DFT results

crystal; space group; method; result
KLiLaTe4; P4/nmm; r2SCAN+rVV10; "asymmetry parameter of the electric field gradient at La 0.00; absolute value of eQV_zz/h at the lanthanum nucleus 4.51 MHz; highest zero-field quadrupole resonance frequency of the La nuclei 0.966 MHz"
edgarbaileyite (Hg6Si2O7); -; r2SCAN meta-GGA; asymmetry parameter of the electric field gradient at Si 0.53
Mg2MnIrO6; R3; r2SCAN+U; asymmetry parameter of the electric field gradient at Mn 0.00
NbWIrPt; Pmmm; r2SCAN meta-GGA; "asymmetry parameter of the electric field gradient at Nb 0.98; absolute value of eQV_zz/h at the niobium nucleus 15.1 MHz; highest zero-field quadrupole resonance frequency of the Nb nuclei 2.30 MHz"
filled skutterudite CaRu4As12; -; r2SCAN meta-GGA; "asymmetry parameter of the electric field gradient at As 0.54; absolute value of eQV_zz/h at the arsenic nucleus 100 MHz; highest zero-field quadrupole resonance frequency of the As nuclei 52.6 MHz"
CsNa4Ag3F12; Im-3; r2SCAN meta-GGA; "asymmetry parameter of the electric field gradient at Ag 0.03; V_zz(F) 13.8 ×10²¹ V/m²; asymmetry parameter of the electric field gradient at F 0.10"
NiIr4; R-3m; r2SCAN meta-GGA; asymmetry parameter of the electric field gradient at Ni 0.00
Cu3Au2Be2; C2/m; r2SCAN meta-GGA; "asymmetry parameter of the electric field gradient at Be 0.28; absolute value of eQV_zz/h at the beryllium nucleus 0.256 MHz; highest zero-field quadrupole resonance frequency of the Be nuclei 0.130 MHz"
RhPt3Sb4; P2/m; r2SCAN meta-GGA; asymmetry parameter of the electric field gradient at Rh 0.18
MgRuIrO6; P-31c; r2SCAN meta-GGA; "asymmetry parameter of the electric field gradient at O 0.11; absolute value of eQV_zz/h at the oxygen nucleus 5.25 MHz; highest zero-field quadrupole resonance frequency of the O nuclei 1.57 MHz"
Ti2CrMn5B2; P4/mbm; r2SCAN meta-GGA; "asymmetry parameter of the electric field gradient at B 0.36; absolute value of eQV_zz/h at the boron nucleus 0.306 MHz; highest zero-field quadrupole resonance frequency of the B nuclei 0.156 MHz"
NdAu2Si2; I4/mmm; r2SCAN meta-GGA; asymmetry parameter of the electric field gradient at Si 0.00